Simulation summary

Pt2Au3Al10 [Immm] | r2SCAN | lowest of the three principal plasma energies 7.16 eV | solar absorptance of a flat surface 21 % | −ε_1/ε_2 at 633 nm 4.17 | reflectance R at λ = 633 nm 88 % | visible light transmittance of a film 10 nm thick 68 % | difference in reflectivity between polarization directions at a wavelength of 633 nm 1 points
Cs2TlCl3 [P-3m1] | HSE06 | calculated bandgap energy 5.08 eV